First-principles data

CaSO3 (P21/m) by r2SCAN -> theoretical least direct gap 4.73 eV
AsIrO$_6$Zn (P-31c), at T = 600 K by r2SCAN -> frequency below which heat is carried in 100 nm grains (50%) 78 cm-1, frequency below which heat is carried in 100 nm grains (90%) 266 cm-1
Ba3Sc2WO9 (P-3m1), neutral Ba vacancy (site 1 of 2), 30-atom cell by PBEsol+SOC (remark: doubtful: the moment doesn't fit the electron count, so bands are partly filled on this k-mesh) -> net spin moment of the cell 1.294 μB, largest spin moment on one atom 0.317 μB, largest orbital moment on one atom, in size 0.004 μB
Fd-3m ZnRh2O4(100) on F-43m InP(100), fit 2 by r²SCAN+rVV10 -> shortest distance across 1.57 Å, interface dipole -0.909 eV